Q: What does HSE give for monoclinic RuCdCsCl₆ (space group C2)?
A: The theoretical E_gap is 2.08 eV.